Simulation summary

## CdZn₂Se₃ (Imm2, no. 44), under 2 GPa pressure
LDA results
calculated minimum direct energy gap: 0.950 eV

## RbPbIrH6 (P3m1)
HSE06 results
calculated minimum direct energy gap: 3.135 eV

## ordered Cd₀.₈Mg₀.₂S₀.₈Se₀.₂ (R3m, no. 160), under biaxial strain of +2.4% in the (112̄0) plane, other dimensions fixed
PBEsol+D3 results
calculated minimum direct energy gap: 0.827 eV

## KZn₂BO₃Cl₂ (R32, no. 155)
LDA results
calculated minimum direct energy gap: 4.127 eV

## RbBa₂TaO₅ (Immm, no. 71)
GW (G0W0@HSE06) results
calculated minimum direct energy gap: 5.127 eV

## Cu₂ZnSnSe₃Te (Cm, no. 8), -2.4% (001) biaxial strain
HSE06 results
remark: doubtful
calculated minimum direct energy gap: 0.609 eV

## ordered CdS₀.₂₅Se₀.₇₅ (P4̄m2, no. 115)
HSE06 results
calculated minimum direct energy gap: 1.370 eV

## ordered Mg₀.₃₇₅Zn₀.₆₂₅S₀.₈₇₅Se₀.₁₂₅ (P3m1, no. 156)
HSE06 results
calculated minimum direct energy gap: 2.883 eV